First-principles data

crystal, space group, functional, remark, result
tetragonal La₅As₄Sb, I4/mmm, r2SCAN, -, cell volume V (20 atoms) 617.5 Å³
rhombohedral LaFeO₃, -, PBEsol, doubtful, "cell volume V (hexagonal axes, 30 atoms) 335.7 Å³"
orthorhombic Ba₃PbO, Imma, r²SCAN+rVV10, -, cell volume V (Z = 4) 648.8 Å³; volume per atom 32.44 Å³
cubic K₃TlCl₄, Pm-3m, PBE, -, cell volume V 264.6 Å³; number of atoms in the cell 8; volume per atom 33.07 Å³
tetragonal Ba₂AgIn₄Al₃, P-4m2, r²SCAN+rVV10, -, cell volume V (Z = 1) 262.6 Å³
cubic FrAt, Pm-3m, SCAN+rVV10, -, cell volume V 104.3 Å³; number of atoms in the cell 2; volume per atom 52.14 Å³
orthorhombic ZrNb₂WP₄, Pmm2, HSE06, -, cell volume V (Z = 1) 127.0 Å³
tetragonal TaMoB, P4/mbm, r2SCAN, -, cell volume V (12 atoms) 154.4 Å³